Simulation summary

1. NiZnSrF6 (space group P-31c): r²SCAN+U Nv at 300 K 3.7e+21 per cm³, energy separation to the next valence band of the same spin 0.00 eV, magnitude of the VBM offset between spin channels 0.08 eV
2. Ru2NiZr3 (space group P4/mmm): DFT-r2SCAN 4d-projected electron count per Zr site in the occupied bands 3.0, centre of gravity of the occupied Zr 4d states with respect to the Fermi energy -2.77 eV, 3d-projected electron count per Ni site in the occupied bands 8.7, centre of gravity of the occupied Ni 3d states with respect to the Fermi energy -2.55 eV, 4d-projected electron count per Ru site in the occupied bands 7.4, centre of gravity of the occupied Ru 4d states with respect to the Fermi energy -2.81 eV
3. (010)-oriented Bi2Mn2Ca surface (space group P2_1/m), 4.0 Å slab: DFT-HSE06 (remark: not the ground state; doubtful) workfunction 4.0 eV
4. NpBa2Li2S5 (space group C2/m): r²SCAN shifted to the HSE06 gap calculated absorption onset relative to the band gap 0.09 eV, direct-transition absorption onset at α = 10 × 10⁴ cm⁻¹ 3.51 eV, direct absorption coefficient at 589 nm 0.00 per μm, maximum theoretical PV efficiency for a 0.5-micrometer-thick absorber (direct absorption only) 5.8 %
5. Ga3In3Sb2P4 (space group Cm), under biaxial strain of -0.8% in the (001) plane: DFT-PBEsol lowest optical-branch frequency at the BZ center (negative for an imaginary mode) 27.29 1/cm
6. Eu2TeBr2 (space group R-3m): r²SCAN+rVV10 formation energy from the elements -2.1 eV per atom
7. (001)-oriented NbZrN2 surface (space group P4/mmm): r²SCAN+rVV10 γ_surf 1.8 J/m²
8. Sc2S (space group P4/nmm), under biaxial strain of +0.75% in the (100) plane: DFT-HSE06 (remark: without LO-TO splitting) highest optical phonon frequency at Γ 346 1/cm
9. GaSm3 (space group Pm-3m): DFT-r2SCAN (remark: metallic, and in good metals electrons carry most of the heat) electronic part of the thermal conductivity at 300 K derived from the electrical resistivity via the W–F law 7.1 W/m-K, B/G 1.77, vl 3.30 km/s, shear-wave speed cs 1.87 km/s, average sound velocity 2.08 km/s, Debye temperature (ΘD) 206 K, minimum lattice thermal conductivity 0.43 W/m-K
10. HfMnF6 (space group C2/m): r²SCAN+U+rVV10 θCW -0.96 K
11. HgPb2Cl6 (space group Pnnm): r²SCAN+rVV10 6s-projected electron count per Pb site in the occupied bands 2.0, mean energy of the filled lead 6s states measured from the valence band edge -6.00 eV, 6p-projected electron count per Pb site in the occupied bands 1.2, 5d-projected electron count per Hg site in the occupied bands 10, mean energy of the filled mercury 5d states measured from the valence band edge -5.52 eV, 3p-projected electron count per Cl site in the occupied bands 5.5
12. ordered BaSe0.25S0.75 (space group Cmmm), p-type transport: r²SCAN + SOC thermoelectric power (TEP) at 300 K with doping of 1e+18 per cubic centimetre 566 μV K⁻¹, thermoelectric power (TEP) at 300 K with doping of 1e+19 per cubic centimetre 372 μV K⁻¹, thermoelectric power (TEP) at 300 K with doping of 1e+20 per cubic centimetre 200 μV K⁻¹, thermoelectric power (TEP) at 300 K with doping of 1e+21 per cubic centimetre 98 μV K⁻¹
13. HfAuAl (space group P-62m): DFT-r2SCAN mean atomic volume 18 Å³/atom
14. Rb4N2Cl3 (space group C2/c): r²SCAN+rVV10 shifted to the HSE06 gap static refractive index n(0) 1.57, optical permittivity ε_opt 2.46, refractive index at 589 nm 1.59, optical anisotropy Δn in the long-wavelength limit 0.048, Δn at 589 nm 0.073, direct-transition absorption onset at α = 1 × 10⁴ cm⁻¹ 1.90 eV
15. (110)-oriented ScY4Se4 surface (space group I4/m), 6.2 Å slab: DFT-r2SCAN γ_surf 0.8 J/m²
16. VTi2O5 (space group Cmcm): DFT-HSE06 calculated band gap in one spin channel 5.43 eV
17. SnIn2CaBr6 (space group R3): DFT-HSE06 calculated lowest direct bandgap 3.46 eV, calculated energy gap including spin-orbit interaction 3.41 eV, calculated Eg^dir (with SOC) 3.41 eV
18. GeTa2O6 (space group Cc), As incorporated on the Ge sublattice (As(Ge)): r²SCAN with HSE06 band edges unpaired-electron count n_unp at a net charge of +1 0.00, unpaired-electron count n_unp at a net charge of 0 1, unpaired-electron count n_unp at a net charge of -1 0.00
19. GdAlO3 perovskite (space group Pnma), at 600 K: DFT-r2SCAN median MFP of heat-carrying phonons 27 nm, thermal-conductivity-weighted median phonon group velocity 3.2 km/s, median phonon lifetime (heat-carrying modes) 8.0 ps
20. Sn2Co3 (space group C2/m), Sb incorporated on the Sn sublattice (Sb(Sn)) (6-fold site), on 1 of 12 sublattice sites: DFT-r2SCAN lattice parameter a 9.207 Å, unit cell dimension b 5.312 Å, lattice parameter c 7.151 Å, mean dopant-site bond length (CN = 6) 2.662 Å, relative change in volume per atom 0.206 %
21. Cu5Cr2O2(PO4)4 (space group C2): r²SCAN+U shifted to the HSE06 gap static refractive index n(0) 1.90, optical permittivity ε_opt 3.60, refractive index at 589 nm 1.97, optical anisotropy Δn in the long-wavelength limit 0.129, Δn at 589 nm 0.157, Abbe's number 13
22. Be2AsN3 (space group Cmc21): DFT-HSE06 calculated smallest direct gap 5.380 eV
23. AlFe2 (space group I4_1/amd): DFT-PBEsol lowest optical-branch frequency at the BZ center (negative for an imaginary mode) 110.6 1/cm
24. Zn2SiO4 (space group I-42d), O self-interstitial (O(i)): r²SCAN with HSE06 band edges (remark: further charges may be stable) luminescence band width at 300 K for capture of a hole by the defect with charge -2 0.57 eV